First-principles data

TiPt12In3 [No. 123] was studied in DFT-r2SCAN, where its unscreened plasma energy of free electrons equals 3.49 eV, its least unscreened plasma energy over polarisations equals 2.94 eV, its lowest plasmon equals 23.24 eV, its sunlight absorbed by an opaque piece equals 38 %, its daylight through a 10 nm film equals 11 % and its width of hyperbolic range equals 0.00 eV. Within DFT-r2SCAN, YNiSiC [No. 129] is found to have a unscreened plasma energy of free electrons of 3.54 eV, a least unscreened plasma energy over polarisations of 3.47 eV, a lowest plasmon of 17.64 eV, a sunlight absorbed by an opaque piece of 53 %, a daylight through a 10 nm film of 37 % and a width of hyperbolic range of 0.00 eV. MgAu5Zn6 [No. 71] was studied in DFT-r2SCAN, where its unscreened plasma energy of free electrons equals 7.13 eV, its least unscreened plasma energy over polarisations equals 6.99 eV, its lowest plasmon equals 11.22 eV, its plasmonic quality −ε1/ε2 at 633 nm equals 1.1, its sunlight absorbed by an opaque piece equals 20 % and its daylight through a 10 nm film equals 23 %. Within DFT-r2SCAN, ScTiCoNi [No. 216] is found to have a unscreened plasma energy of free electrons of 3.99 eV, a lowest plasmon of 14.51 eV, a sunlight absorbed by an opaque piece of 47 %, a daylight through a 10 nm film of 29 % and a mean interband ε2 from 800 to 2500 nm of 24. Within DFT-r2SCAN, SrIr2Al2 [P4/nmm] is found to have a unscreened plasma energy of free electrons of 3.88 eV, a least unscreened plasma energy over polarisations of 2.54 eV, a lowest plasmon of 16.06 eV, a sunlight absorbed by an opaque piece of 42 %, a daylight through a 10 nm film of 21 % and a width of hyperbolic range of 0.00 eV. Within DFT-r2SCAN, La3Ru2Sn2 [No. 71] is found to have a unscreened plasma energy of free electrons of 2.22 eV, a least unscreened plasma energy over polarisations of 1.82 eV, a lowest plasmon of 12.77 eV, a sunlight absorbed by an opaque piece of 49 %, a daylight through a 10 nm film of 30 % and a width of hyperbolic range of 0.00 eV. Sc3Pd4Cd [No. 166] was studied in DFT-r2SCAN, where its unscreened plasma energy of free electrons equals 5.26 eV, its lowest plasmon equals 10.68 eV, its plasmonic quality −ε1/ε2 at 633 nm equals 0.60, its sunlight absorbed by an opaque piece equals 37 %, its daylight through a 10 nm film equals 51 % and its width of hyperbolic range equals 0.00 eV. NbPt2Se3 [P21/m] was studied in r2SCAN+rVV10, where its unscreened plasma energy of free electrons equals 2.39 eV, its least unscreened plasma energy over polarisations equals 1.14 eV, its lowest plasmon equals 19.31 eV, its sunlight absorbed by an opaque piece equals 57 %, its daylight through a 10 nm film equals 29 % and its width of hyperbolic range equals 0.04 eV. Within DFT-r2SCAN, Nb2Rh9Pd [No. 123] is found to have a unscreened plasma energy of free electrons of 5.07 eV, a least unscreened plasma energy over polarisations of 4.19 eV, a lowest plasmon of 9.47 eV, a plasmonic quality −ε1/ε2 at 633 nm of 0.19, a sunlight absorbed by an opaque piece of 29 % and a daylight through a 10 nm film of 9 %. Within DFT-r2SCAN, La6RuPdPt2 [No. 146] is found to have a unscreened plasma energy of free electrons of 2.08 eV, a least unscreened plasma energy over polarisations of 2.00 eV, a lowest plasmon of 10.47 eV, a plasmonic quality −ε1/ε2 at 633 nm of 0.03, a sunlight absorbed by an opaque piece of 45 % and a daylight through a 10 nm film of 29 %. Pd8AlSb2 [No. 71] was studied in DFT-r2SCAN, where its unscreened plasma energy of free electrons equals 4.55 eV, its least unscreened plasma energy over polarisations equals 3.87 eV, its plasmonic quality −ε1/ε2 at 633 nm equals 0.36, its sunlight absorbed by an opaque piece equals 37 %, its daylight through a 10 nm film equals 26 % and its width of hyperbolic range equals 0.00 eV. Ca3Ir4Ge4 [I-43m] was studied in DFT-r2SCAN, where its unscreened plasma energy of free electrons equals 2.19 eV, its lowest plasmon equals 13.92 eV, its sunlight absorbed by an opaque piece equals 52 %, its daylight through a 10 nm film equals 39 % and its mean interband ε2 from 800 to 2500 nm equals 28. ScPd2Al4 [Pnma] was studied in DFT-r2SCAN, where its unscreened plasma energy of free electrons equals 4.29 eV, its least unscreened plasma energy over polarisations equals 2.24 eV, its lowest plasmon equals 16.15 eV, its plasmonic quality −ε1/ε2 at 633 nm equals 0.16, its sunlight absorbed by an opaque piece equals 39 % and its daylight through a 10 nm film equals 28 %. Within r2SCAN+rVV10, YTe3 [No. 63] is found to have a unscreened plasma energy of free electrons of 5.96 eV, a least unscreened plasma energy over polarisations of 0.62 eV, a lowest plasmon of 16.62 eV, a plasmonic quality −ε1/ε2 at 633 nm of 1.1 and a sunlight absorbed by an opaque piece of 42 %. Sr2LaMg2In2 [No. 166] was studied in DFT-r2SCAN, where its unscreened plasma energy of free electrons equals 2.38 eV, its least unscreened plasma energy over polarisations equals 2.30 eV, its lowest plasmon equals 10.24 eV, its plasmonic quality −ε1/ε2 at 633 nm equals 0.07, its sunlight absorbed by an opaque piece equals 44 % and its daylight through a 10 nm film equals 33 %. Within DFT-r2SCAN, LaZnSi2 [No. 141] is found to have a unscreened plasma energy of free electrons of 3.43 eV, a least unscreened plasma energy over polarisations of 2.56 eV, a lowest plasmon of 14.83 eV, a plasmonic quality −ε1/ε2 at 633 nm of 0.28, a sunlight absorbed by an opaque piece of 38 % and a daylight through a 10 nm film of 22 %. La6Mg5In [Cmmm] was studied in DFT-r2SCAN, where its unscreened plasma energy of free electrons equals 2.56 eV, its least unscreened plasma energy over polarisations equals 2.26 eV, its lowest plasmon equals 10.47 eV, its plasmonic quality −ε1/ε2 at 633 nm equals 0.35, its sunlight absorbed by an opaque piece equals 40 % and its daylight through a 10 nm film equals 26 %. Within DFT-r2SCAN, LaZrGe3 [No. 194] is found to have a unscreened plasma energy of free electrons of 3.12 eV, a lowest plasmon of 15.35 eV, a sunlight absorbed by an opaque piece of 48 %, a daylight through a 10 nm film of 21 %, a width of hyperbolic range of 0.00 eV and a mean interband ε2 from 800 to 2500 nm of 26. Within DFT-r2SCAN, LaAg5Ga2 [Immm] is found to have a unscreened plasma energy of free electrons of 4.89 eV, a least unscreened plasma energy over polarisations of 4.48 eV, a lowest plasmon of 10.08 eV, a plasmonic quality −ε1/ε2 at 633 nm of 1.0, a sunlight absorbed by an opaque piece of 31 % and a daylight through a 10 nm film of 35 %. Ca5Pd4Ag [P4/mmm] was studied in DFT-r2SCAN, where its unscreened plasma energy of free electrons equals 4.61 eV, its least unscreened plasma energy over polarisations equals 4.01 eV, its lowest plasmon equals 9.76 eV, its plasmonic quality −ε1/ε2 at 633 nm equals 1.7, its sunlight absorbed by an opaque piece equals 29 % and its daylight through a 10 nm film equals 48 %. Within DFT-r2SCAN, Ca4La2As3O2 [No. 139] is found to have a unscreened plasma energy of free electrons of 2.06 eV, a least unscreened plasma energy over polarisations of 0.13 eV, a lowest plasmon of 9.42 eV, an interband onset of 0.55 eV, a sunlight absorbed by an opaque piece of 74 % and a daylight through a 10 nm film of 64 %. ScMgIn2 [No. 123] was studied in DFT-r2SCAN, where its unscreened plasma energy of free electrons equals 4.99 eV, its lowest plasmon equals 12.48 eV, its plasmonic quality −ε1/ε2 at 633 nm equals 0.13, its sunlight absorbed by an opaque piece equals 40 %, its daylight through a 10 nm film equals 17 % and its width of hyperbolic range equals 0.00 eV. Within DFT-r2SCAN, PdPt12Sn3 [No. 123] is found to have a unscreened plasma energy of free electrons of 3.15 eV, a least unscreened plasma energy over polarisations of 1.98 eV, a lowest plasmon of 23.10 eV, a plasmonic quality −ε1/ε2 at 633 nm of 0.07, a sunlight absorbed by an opaque piece of 38 % and a daylight through a 10 nm film of 16 %. Ru2B3 [No. 194] was studied in DFT-r2SCAN, where its unscreened plasma energy of free electrons equals 4.91 eV, its least unscreened plasma energy over polarisations equals 4.31 eV, its sunlight absorbed by an opaque piece equals 52 %, its daylight through a 10 nm film equals 34 %, its width of hyperbolic range equals 0.00 eV and its mean interband ε2 from 800 to 2500 nm equals 13.